Computed values

[r2SCAN] Hf2N2Se in P63/mmc: vibrational entropy (50 K) = 9.0 J/(mol K), vibrational entropy (100 K) = 35.5 J/(mol K), vibrational entropy (200 K) = 83.0 J/(mol K), vibrational entropy (298 K) = 119.5 J/(mol K), vibrational entropy (600 K) = 196.0 J/(mol K), vibrational entropy (1000 K) = 257.5 J/(mol K)
[r²SCAN+rVV10] Sb–Te–Se glass (16 at.% Sb, 69 at.% Te and 15 at.% Se) (remark: a learned potential made the glass): vibrational entropy at 300 K = 6.07 k_B per atom, zero-point energy = 17.1 meV/atom
[r2SCAN] Fe2SrPN in #63: energy above hull = 45 meV/atom, cohesive energy = 4.56 eV/atom, states at Fermi level = 0.13 per eV per atom, unenhanced Sommerfeld coefficient = 1.50 mJ/(mol K²), density = 5.60 g/cm³
[r2SCAN] Al2GaCo3 in #123: vibrational entropy (50 K) = 4.2 J/(mol K), vibrational entropy (100 K) = 27.6 J/(mol K), vibrational entropy (200 K) = 88.8 J/(mol K), vibrational entropy (298 K) = 137.4 J/(mol K), vibrational entropy (600 K) = 235.2 J/(mol K), vibrational entropy (1000 K) = 310.2 J/(mol K)
[r2SCAN] GaCu2Pt5 in #55: energy above hull = 16 meV/atom, cohesive energy = 5.20 eV/atom, states at Fermi level = 0.56 per eV per atom, unenhanced Sommerfeld coefficient = 10.48 mJ/(mol K²), density = 17.12 g/cm³, formation energy with spin-orbit coupling = -0.297 eV/atom
[r2SCAN] PdRhSi in #216: energy above hull = 0.0 meV/atom, cohesive energy = 5.49 eV/atom, states at Fermi level = 0.39 per eV per atom, unenhanced Sommerfeld coefficient = 2.76 mJ/(mol K²), density = 8.92 g/cm³
[r2SCAN] Pd5AuSb in P4/mmm: energy above hull = 37 meV/atom, cohesive energy = 4.04 eV/atom, states at Fermi level = 0.43 per eV per atom, unenhanced Sommerfeld coefficient = 7.14 mJ/(mol K²), density = 11.85 g/cm³, formation energy with spin-orbit coupling = -0.253 eV/atom
[r2SCAN] Al4Ga3CuBa2 in #115: energy above hull = 61 meV/atom, cohesive energy = 3.44 eV/atom, states at Fermi level = 0.34 per eV per atom, unenhanced Sommerfeld coefficient = 8.1 mJ/(mol K²), density = 4.92 g/cm³
[PBEsol+DMFT] Pd3Sb in #221, on the lattice of Ni3Sb: electronic heat capacity coefficient γ = 5.460 mJ/(mol K²)
[r2SCAN] Al2Au4Sr3 in #12: energy above hull = 23 meV/atom, cohesive energy = 3.65 eV/atom, states at Fermi level = 0.57 per eV per atom, unenhanced Sommerfeld coefficient = 12.15 mJ/(mol K²), density = 8.17 g/cm³, formation energy with spin-orbit coupling = -0.747 eV/atom
[r2SCAN] Ga16Co3Tb4 in #123: energy above hull = 0.0 meV/atom, states at Fermi level = 0.16 per eV per atom, unenhanced Sommerfeld coefficient = 9.0 mJ/(mol K²), density = 8.13 g/cm³
[r2SCAN] PdNa2S2 in #36: isochoric heat capacity (50 K) = 32.0 J/(mol K), isochoric heat capacity (100 K) = 73.5 J/(mol K), isochoric heat capacity (200 K) = 106.0 J/(mol K), isochoric heat capacity (298 K) = 115.5 J/(mol K), isochoric heat capacity (600 K) = 122.5 J/(mol K), isochoric heat capacity (1000 K) = 124.0 J/(mol K)
[r2SCAN] Pd3Pt7 in C2/m: energy above hull = 4 meV/atom, cohesive energy = 5.23 eV/atom, states at Fermi level = 1.62 per eV per atom, unenhanced Sommerfeld coefficient = 38.1 mJ/(mol K²), density = 18.47 g/cm³, formation energy with spin-orbit coupling = -0.034 eV/atom
[PBEsol] Ga3PAs2 in #44: lowest optical phonon at the zone centre (negative if imaginary) = 78.67 cm⁻¹, mean linear thermal expansion coefficient at 300 K = 5.757 10⁻⁶/K, mean Grüneisen parameter at 300 K = 0.739, heat capacity at constant pressure at 300 K = 137.28 J/(mol K), entropy at 298.15 K = 184.80 J/(mol K)
[r2SCAN] MnTaSi2 in #71: energy above hull = 20 meV/atom, cohesive energy = 5.58 eV/atom, states at Fermi level = 0.36 per eV per atom, unenhanced Sommerfeld coefficient = 3.44 mJ/(mol K²), density = 9.13 g/cm³, formation energy with spin-orbit coupling = -0.452 eV/atom
[r2SCAN] AlCo4CuSe8 in #216: isochoric heat capacity (50 K) = 67 J/(mol K), isochoric heat capacity (100 K) = 185 J/(mol K), isochoric heat capacity (200 K) = 288 J/(mol K), isochoric heat capacity (298 K) = 319 J/(mol K), isochoric heat capacity (600 K) = 342 J/(mol K), isochoric heat capacity (1000 K) = 346 J/(mol K)
[r2SCAN] CsCl-type HgNd: energy above hull = 0.0 meV/atom, states at Fermi level = 1.10 per eV per atom, unenhanced Sommerfeld coefficient = 5.16 mJ/(mol K²), density = 10.33 g/cm³, net moment without 4f moments = 0.47 μB per formula unit, formation energy with spin-orbit coupling = -0.592 eV/atom
[r2SCAN] Co3Ir in Cmmm: energy above hull = 39 meV/atom, cohesive energy = 5.29 eV/atom, states at Fermi level = 0.83 per eV per atom, unenhanced Sommerfeld coefficient = 7.84 mJ/(mol K²), density = 12.7 g/cm³, formation energy with spin-orbit coupling = 0.035 eV/atom
[r2SCAN] ordered Ba0.5Sr1.5Ge in #26: vibrational entropy (50 K) = 26.1 J/(mol K), vibrational entropy (100 K) = 63.3 J/(mol K), vibrational entropy (200 K) = 110.7 J/(mol K), vibrational entropy (298 K) = 139.5 J/(mol K), vibrational entropy (600 K) = 191.4 J/(mol K), vibrational entropy (1000 K) = 229.5 J/(mol K)
[r2SCAN] Ta3MnCa3N8 in #166: energy above hull = 61 meV/atom, cohesive energy = 6.04 eV/atom, states at Fermi level = 0.17 per eV per atom, unenhanced Sommerfeld coefficient = 6.0 mJ/(mol K²), density = 7.45 g/cm³, formation energy with spin-orbit coupling = -1.256 eV/atom
[r2SCAN] ZrRuP in Pnma: vibrational entropy (50 K) = 4.5 J/(mol K), vibrational entropy (100 K) = 21.6 J/(mol K), vibrational entropy (200 K) = 56.4 J/(mol K), vibrational entropy (298 K) = 81.9 J/(mol K), vibrational entropy (600 K) = 131.4 J/(mol K), vibrational entropy (1000 K) = 169.2 J/(mol K)
[PBEsol+DMFT] Ti2Sr2O5 in #47, on the lattice of Ba2Ti2O5: electronic heat capacity coefficient γ = 22.284 mJ/(mol K²)
[a learned potential, harmonic, on a structure that the potential relaxed and DFT didn't] Ga2GeSe in I-42d: ratio of the lowest phonon gap's upper edge to its lower (1 if there is no gap) by a learned potential = 1.03, zero-point energy by a learned potential = 31.0 meV per atom, vibrational entropy at 298 K by a learned potential = 138.8 J/(mol K)
[r²SCAN+rVV10] SnAlWOx glass (Sn:Al:W = 59:22:19) (remark: a learned potential made the glass): vibrational entropy at 300 K = 2.25 k_B per atom, zero-point energy = 74.8 meV/atom